Simulation summary

rubidium niobate in R3m, #160 was studied in vdW-DF2, where its unit cell volume (hexagonal axes, 15 atoms) equals 221.5 Å³.
Within r²SCAN, Zn2Ni4La3 in C2/m, #12 is found to have a unit cell volume of 347.9 Å³, a number of formula units Z of 2 and a volume per atom of 19.33 Å³.
Ti2Zr2N3 in C2/m, #12 was studied in r²SCAN, where its cell volume V (14 atoms) equals 172.3 Å³ and its volume per atom equals 12.31 Å³.
Within HISS, HfSe4 in P4/mcc, #124 is found to have a cell volume V of 242.8 Å³ and a number of formula units Z of 2.
Within BEEF-vdW, Cu4Ca2GeAs3 in P-4m2, #115 is found to have a unit cell volume of 183.7 Å³ and a number of atoms in the cell of 10.
Within LDA, Al5In2As4Sb3 in R3m, #160 is found to have a volume of the unit cell (hexagonal axes) of 1104 Å³ and a number of atoms in the cell of 42.
Within GGA-PBEsol, ordered CdTe0.25Se0.75 in P-43m, #215 is found to have a volume of the conventional unit cell of 237.5 Å³ and a number of atoms in the cell of 8.
Within r²SCAN, Fe4Ti4H in I4/mmm, #139 is found to have a conventional cell volume (18 atoms) of 222.3 Å³.
Within rVV10, N2H8AtCl in F-43m, #216 is found to have a volume of the conventional unit cell (48 atoms) of 574.3 Å³.
ScBiSTe2 in R3m, #160 was studied in PET-OMat-S+D3(BJ) (machine-learned potential), where its unit cell volume (hexagonal axes) equals 410.0 Å³, its number of atoms in the cell equals 15 and its volume per atom equals 27.33 Å³.
NiCoHf2Si4 in Pm, #6 was studied in GGA-PBEsol, where its volume of the conventional unit cell equals 109.1 Å³ and its number of formula units Z equals 1.
cubic GaBiO3 was studied in r²SCAN, where its volume of the unit cell equals 57.55 Å³ and its number of atoms in the cell equals 5.
SnSbSe3 in R3m, #160 was studied in r2SCAN+rVV10, where its unit-cell volume (hexagonal axes) equals 395.7 Å³ and its number of atoms in the cell equals 15.
C12H22CdN4O14 in P-1, #2 was studied in r2SCAN+rVV10, where its unit cell volume (53 atoms) equals 468.0 Å³.
Within r2SCAN+rVV10, Gd(OH)2Cl·H2O in P2_1/m, #11 is found to have a cell volume of 194.4 Å³ and a number of formula units Z of 2.
Within r²SCAN, RhCaF5 in C2/c, #15 is found to have a unit cell volume (28 atoms) of 413.6 Å³.